{"formula": "Li₂ScGaBr₆", "sg": "R3", "xc": "r2SCAN+rVV10", "nearest neighbours (Sc–Br) [Å]": 2.65, "nearest neighbours (Li–Br) [Å]": 2.67, "nearest neighbours (Ga–Br) [Å]": 2.94}
{"formula": "In₆PuO₁₂", "sg": "R-3", "xc": "r²SCAN", "nearest neighbours (Pu–O) [Å]": 2.05, "nearest neighbours (In–O) [Å]": 2.10}
{"formula": "RaCa(BO₃)F", "sg": "Cm", "xc": "r²SCAN", "nearest neighbours (B–O) [Å]": 1.38, "nearest neighbours (Ca–F) [Å]": 2.23, "nearest neighbours (Ra–O) [Å]": 2.77}
{"formula": "TbGa3(BO3)4", "sg": "R32", "xc": "r²SCAN", "nearest neighbours (B–O) [Å]": 1.37, "nearest neighbours (Ga–O) [Å]": 1.93, "nearest neighbours (Tb–O) [Å]": 2.34}
{"formula": "ordered Cs₀.₅Rb₀.₅FeCl₄", "sg": "C2/m", "xc": "r2SCAN+U+rVV10", "nearest neighbours (Fe–Cl) [Å]": 2.21, "nearest neighbours (Rb–Cl) [Å]": 3.30, "nearest neighbours (Cs–Cl) [Å]": 3.47}
{"formula": "La₈AuGa₂", "sg": "C2/m", "xc": "r²SCAN", "nearest neighbours (La–Au) [Å]": 3.10, "nearest neighbours (La–Ga) [Å]": 3.18}
{"formula": "Ag₃NpCl₇", "sg": "Cm", "xc": "r2SCAN+rVV10", "nearest neighbours (Ag–Cl) [Å]": 2.51, "nearest neighbours (Np–Cl) [Å]": 2.60}
{"formula": "Tl₃NbSe₄", "sg": "Pmn2₁", "xc": "r2SCAN+rVV10", "nearest neighbours (Nb–Se) [Å]": 2.39, "nearest neighbours (Tl–Se) [Å]": 2.96}
{"formula": "C6H7Cl2N", "sg": "P-1", "xc": "r2SCAN+rVV10", "nearest neighbours (H–N) [Å]": 1.04, "nearest neighbours (C–H) [Å]": 1.08, "nearest neighbours (C–C) [Å]": 1.37, "nearest neighbours (C–Cl) [Å]": 1.79, "nearest neighbours (H–Cl) [Å]": 2.30}
{"formula": "C₁₃H₁₁CuN₃O₂S", "sg": "P-1", "xc": "r2SCAN+rVV10", "nearest neighbours (O–H) [Å]": 0.97, "nearest neighbours (C–H) [Å]": 1.08, "nearest neighbours (C–N) [Å]": 1.17, "nearest neighbours (C–C) [Å]": 1.36, "nearest neighbours (C–S) [Å]": 1.63, "nearest neighbours (Cu–O) [Å]": 1.97}
{"formula": "Y7Co3", "sg": "P21", "xc": "r²SCAN", "nearest neighbours (Y–Co) [Å]": 2.68}
{"formula": "SbB₂O₄F", "sg": "P3₂", "xc": "r²SCAN", "nearest neighbours (B–F) [Å]": 1.40, "nearest neighbours (B–O) [Å]": 1.45, "nearest neighbours (Sb–O) [Å]": 2.05}
{"formula": "Mg2Ni3Ga", "sg": "P63/mmc", "xc": "r²SCAN", "nearest neighbours (Ni–Ga) [Å]": 2.40, "nearest neighbours (Ni–Ni) [Å]": 2.40, "nearest neighbours (Mg–Ni) [Å]": 2.76}
{"formula": "Y₅Au₄Ga", "sg": "P4/mmm", "xc": "r²SCAN", "nearest neighbours (Y–Au) [Å]": 3.09, "nearest neighbours (Y–Ga) [Å]": 3.10}
{"formula": "SrAuSn", "sg": "C2/m", "xc": "r²SCAN", "nearest neighbours (Au–Sn) [Å]": 2.79, "nearest neighbours (Sr–Au) [Å]": 3.33}
{"formula": "PtHg₄", "sg": "Im-3m", "xc": "r²SCAN", "nearest neighbours (Pt–Hg) [Å]": 2.72}
{"formula": "BaNiZn", "sg": "P4/nmm", "xc": "r2SCAN+rVV10", "nearest neighbours (Ni–Zn) [Å]": 2.43, "nearest neighbours (Ba–Ni) [Å]": 3.22}
{"formula": "BaCa₂Mg", "sg": "P4/mmm", "xc": "r²SCAN", "nearest neighbours (Ca–Mg) [Å]": 3.46, "nearest neighbours (Ba–Ba) [Å]": 4.00}
{"formula": "CsHgInI₄", "sg": "P2₁/m", "xc": "r2SCAN+rVV10", "nearest neighbours (In–I) [Å]": 2.72, "nearest neighbours (Hg–I) [Å]": 3.69, "nearest neighbours (Cs–I) [Å]": 3.84}
{"formula": "C20H14ClNO4", "sg": "P-1", "xc": "r2SCAN+rVV10", "nearest neighbours (C–H) [Å]": 1.08, "nearest neighbours (C–O) [Å]": 1.21, "nearest neighbours (C–N) [Å]": 1.36, "nearest neighbours (C–C) [Å]": 1.38, "nearest neighbours (C–Cl) [Å]": 1.74}
{"formula": "CaSnS₂", "sg": "Pmn2₁", "xc": "r²SCAN", "nearest neighbours (Sn–S) [Å]": 2.74, "nearest neighbours (Ca–S) [Å]": 2.78}
{"formula": "Ba₂CuAl₇", "sg": "P-4m2", "xc": "r²SCAN", "nearest neighbours (Al–Al) [Å]": 2.63, "nearest neighbours (Cu–Al) [Å]": 2.63, "nearest neighbours (Ba–Al) [Å]": 3.46}
{"formula": "C₁₆H₁₃N₃O", "sg": "Pc", "xc": "r2SCAN+rVV10", "nearest neighbours (H–N) [Å]": 1.02, "nearest neighbours (C–H) [Å]": 1.08, "nearest neighbours (C–O) [Å]": 1.24, "nearest neighbours (C–N) [Å]": 1.31, "nearest neighbours (C–C) [Å]": 1.37}
{"formula": "RbCoFe₂Cl₈", "sg": "P-1", "xc": "r2SCAN+U+rVV10", "nearest neighbours (Fe–Cl) [Å]": 2.22, "nearest neighbours (Co–Cl) [Å]": 2.40, "nearest neighbours (Rb–Cl) [Å]": 3.29}